First-principles data

HfNb2C2 (R-3m), spin-orbit: if heavy by the bands' velocities (r2SCAN, with PBEsol's spin-orbit correction) -> plasma energy in r2SCAN, with any correction for spin-orbit coupling 3.61 eV